{"formula": "InMoO4", "sg": "Cmmm, #65", "xc": "r2SCAN+U", "MFP above which phonons contribute half of κ_L at 300 K from the Boltzmann transport equation with r²SCAN+U [nm]": 20.4, "Γ_4ph/Γ_total of heat-carrying phonons at 300 K (r2SCAN+U, BTE) [%]": 9.1, "r2SCAN+U isotope effect P = κ_pure/κ_nat − 1 on the lattice thermal conductivity at 300 K [%]": 1.01}
{"formula": "Cl6ReSn", "sg": "P-3, #147", "xc": "r2SCAN+rVV10", "largest atomic magnetic moment [Bohr magnetons]": 1.73, "volume magnetization μ_0M [T]": 0.00, "magnetic energy difference ΔE = E_other − E_FM (lowest-energy other order) [meV per magnetic atom]": -21}